When Y₆AgGa₅ in Cmmm is calculated with r2SCAN, the EFG Vzz (Ag) is 0.67 ×10²¹ V/m² and the ηQ(Ag) is 0.18. When MgCo₂Ga₃ in Cmcm is calculated with r2SCAN, the EFG Vzz (Mg) is 3.15 ×10²¹ V/m², the ηQ(Mg) is 0.72, the Mg quadrupolar coupling constant CQ (absolute value) is 15.1 MHz, the frequency of the uppermost Mg NQR line is 4.19 MHz, the EFG Vzz (Co) is -2.77 ×10²¹ V/m² and the ηQ(Co) is 0.37. We ran r2SCAN on Pt₈Zn₂Al in C2/m and found that its EFG Vzz (Zn) is -2.39 ×10²¹ V/m², its ηQ(Zn) is 0.34, its Zn quadrupolar coupling constant CQ (absolute value) is 7.04 MHz, its frequency of the uppermost Zn NQR line is 2.07 MHz, its EFG Vzz (Al) is -1.15 ×10²¹ V/m² and its ηQ(Al) is 0.79. When Bi₃HfNbO₉ in P2₁ is calculated with r2SCAN, the EFG Vzz (Hf) is 10.5 ×10²¹ V/m², the ηQ(Hf) is 0.82, the Hf quadrupolar coupling constant CQ (absolute value) is 857 MHz, the frequency of the uppermost Hf NQR line is 170 MHz, the EFG Vzz (Nb) is 7.05 ×10²¹ V/m² and the ηQ(Nb) is 0.31. When Sc₁₁Pd₄Au₉ in Cmmm is calculated with r2SCAN, the EFG Vzz (Pd) is 9.20 ×10²¹ V/m², the ηQ(Pd) is 0.34, the Pd quadrupolar coupling constant CQ (absolute value) is 147 MHz and the frequency of the uppermost Pd NQR line is 43.1 MHz. When NaErS2 in R-3m is calculated with r2SCAN, the EFG Vzz (Na) is -0.172 ×10²¹ V/m², the ηQ(Na) is 0.00, the Na quadrupolar coupling constant CQ (absolute value) is 0.433 MHz, the frequency of the uppermost Na NQR line is 0.217 MHz, the EFG Vzz (S) is -0.049 ×10²¹ V/m² and the ηQ(S) is 0.00. When Sc₃MgGa₂ in P4/mmm is calculated with r2SCAN, the EFG Vzz (Mg) is 1.18 ×10²¹ V/m², the ηQ(Mg) is 0.00, the Mg quadrupolar coupling constant CQ (absolute value) is 5.69 MHz, the frequency of the uppermost Mg NQR line is 1.71 MHz, the EFG Vzz (Ga) is -1.46 ×10²¹ V/m² and the ηQ(Ga) is 0.00. When CaTaNb₂O₈ in Cmmm is calculated with r2SCAN, the EFG Vzz (Ca) is 2.54 ×10²¹ V/m², the ηQ(Ca) is 0.15, the Ca quadrupolar coupling constant CQ (absolute value) is 2.50 MHz, the frequency of the uppermost Ca NQR line is 0.535 MHz and the EFG Vzz (Ta) is 11.5 ×10²¹ V/m². When Ca2N2F in C2/c is calculated with r2SCAN, the EFG Vzz (Ca) is 2.42 ×10²¹ V/m², the ηQ(Ca) is 0.92, the Ca quadrupolar coupling constant CQ (absolute value) is 2.39 MHz, the frequency of the uppermost Ca NQR line is 0.466 MHz, the EFG Vzz (N) is -5.52 ×10²¹ V/m² and the ηQ(N) is 0.23. When Ca₄Pd₃Pt in P4/mmm is calculated with r2SCAN, the EFG Vzz (Ca) is 0.27 ×10²¹ V/m², the ηQ(Ca) is 0.90, the Ca quadrupolar coupling constant CQ (absolute value) is 0.268 MHz and the frequency of the uppermost Ca NQR line is 0.052 MHz. When LaIrAl4Si2 in P4/mmm is calculated with r2SCAN, the EFG Vzz (La) is 5.76 ×10²¹ V/m², the ηQ(La) is 0.00, the La quadrupolar coupling constant CQ (absolute value) is 28.7 MHz, the frequency of the uppermost La NQR line is 6.15 MHz, the EFG Vzz (Al) is 3.56 ×10²¹ V/m² and the ηQ(Al) is 0.91. When K-jarosite (KFe₃(SO₄)₂(OH)₆) is calculated with r2SCAN+U, the EFG Vzz (H) is 3.82 ×10²¹ V/m², the ηQ(H) is 0.06, the H quadrupolar coupling constant CQ (absolute value) is 0.264 MHz, the frequency of the uppermost H NQR line is 0.202 MHz, the EFG Vzz (S) is -1.72 ×10²¹ V/m² and the ηQ(S) is 0.01.